Simulation summary

1. Zn2Co2N (space group P4/mmm): HSE03 unit cell volume 57.99 Å³, number of atoms in the cell 5
2. C12H10N2Te2 (space group P1): HSE06+D3 unit cell volume 316.4 Å³, number of atoms in the cell 26
3. Na4Mg5Se5Cl4 (space group Pmn21): r2SCAN unit cell volume 942.1 Å³, number of formula units Z 2
4. ordered Mo0.25W0.75Te2 (space group Imm2): rev-vdW-DF2 unit cell volume (24 atoms) 610.5 Å³
5. CaCu3Co4O12 (space group Im-3): r2SCAN+U volume of the conventional unit cell (40 atoms) 356.0 Å³
6. GeIn2S2Te2 (space group R3m): LDA unit cell volume (hexagonal axes) 513.1 Å³, number of atoms in the cell 21
7. L1₁-ordered PtCu: LDA unit cell volume (hexagonal axes, 6 atoms) 78.87 Å³
8. Rb3GdO3 (space group C2/m): r2SCAN unit-cell volume (28 atoms) 677.9 Å³
9. Sr2Mg2SiSn (space group P21/m): r2SCAN unit cell volume 336.7 Å³, number of atoms in the cell 12
10. half-Heusler MgAuSn: SevenNet-l3i5 (machine-learned potential) unit cell volume (12 atoms) 277.3 Å³
11. Zr2Co2Ga (space group Immm): r2SCAN unit cell volume (Z = 2) 159.8 Å³, volume per atom 15.98 Å³
12. Lu2CuMnO5 (space group P-6m2): r2SCAN+U unit cell volume (Z = 1) 118.3 Å³, volume per atom 13.14 Å³
13. ordered Mg0.5Cd0.5S (space group P3m1): HSE06 cell volume V (4 atoms) 96.32 Å³, volume per atom 24.08 Å³
14. Sc3ZrIr2Rh2 (space group P4mm): PET-OMAD-S (machine-learned potential) volume of the unit cell (Z = 1) 132.3 Å³
15. GaAlAsSb (space group R3m): PET-MAD-S 1.6+D3(BJ) (machine-learned potential) cell volume (hexagonal axes) 305.2 Å³, number of atoms in the cell 12
16. CdHgZn3S5 (space group Imm2): PET-OMAD-S (machine-learned potential) cell volume 427.5 Å³, number of formula units Z 2, volume per atom 21.37 Å³
17. PdPtSi2 (space group Pmn21): r2SCAN conventional cell volume (Z = 2) 119.4 Å³, volume per atom 14.92 Å³
18. Tl4SiS4 (space group Cc): r2SCAN+rVV10 cell volume 970.2 Å³, number of atoms in the cell 36, volume per atom 26.95 Å³
19. AlW2Mo3 (space group Pm): PET-MAD-S 1.6 (machine-learned potential) volume of the conventional unit cell 94.06 Å³, number of atoms in the cell 6
20. La3TaS7 (space group Cmcm): SevenNet-l3i5 (machine-learned potential) conventional cell volume 1100 Å³, number of formula units Z 4
21. MgTaNb2 (space group Cmme): r2SCAN unit cell volume 299.5 Å³, number of formula units Z 4, volume per atom 18.72 Å³
22. CaNiAl4As2 (space group R-3m): r2SCAN unit cell volume (hexagonal axes, 24 atoms) 453.4 Å³, volume per atom 18.89 Å³
23. Y2W2O9 (space group P21/c): HSE06 unit cell volume (52 atoms) 629.2 Å³
24. vaterite LuBO3 (space group C2/c): r2SCAN unit cell volume 626.4 Å³, number of formula units Z 12, volume per atom 10.44 Å³
25. ScAu4 (space group I4/m): r2SCAN volume of the unit cell (10 atoms) 177.1 Å³, volume per atom 17.71 Å³
26. As2GaN3 (space group Pm): PBEsol cell volume V 161.6 Å³, number of formula units Z 2
27. Ni2TiS3 (space group P-3m1): r2SCAN+rVV10 conventional cell volume (6 atoms) 93.90 Å³
28. MgCuO2 (space group Amm2): MACE-MPA-0 (machine-learned potential) volume of the unit cell (8 atoms) 89.47 Å³, volume per atom 11.18 Å³
29. monoclinic As2Se3 (space group P21/c): r2SCAN+rVV10 unit cell volume 523.0 Å³, number of atoms in the cell 20
30. zirconium silicon telluride (ZrSiTe) (space group P4/nmm): rev-vdW-DF2 unit-cell volume 134.7 Å³, number of atoms in the cell 6, volume per atom 22.44 Å³
31. BeB2 (space group P6/mmm): r2SCAN cell volume (3 atoms) 21.39 Å³
32. Pb2AgCuS2F2 (space group P-4m2): PET-MAD-S 1.6 (machine-learned potential) cell volume 145.4 Å³, number of formula units Z 1